self-consistent phonons (a learned potential corrected by r2SCAN+rVV10, on DFT's structure as the potential relaxed it when warm) predicts that Tl4Ca3O9 in C2/m (temperature: 300) has a lowest static frequency in the superlattice at 300 K by SCPH in a potential corrected to r2SCAN of 28 cm⁻¹, a static frequency of the softest mode that doubles the cell at 300 K by SCPH in a potential corrected to r2SCAN of 44 cm⁻¹, a static frequency of the lowest optical mode at Γ at 300 K by SCPH in a potential corrected to r2SCAN of 28 cm⁻¹, a static frequency of the lowest optical mode at Γ, if it's polar, at 300 K by SCPH in a potential corrected to r2SCAN of 28 cm⁻¹, an anharmonicity σ at 300 K by SCPH in a potential corrected to r2SCAN+rVV10 of 0.26 and a volume at 300 K by SCPH in a potential corrected to r2SCAN of 13.96 Å³ per atom.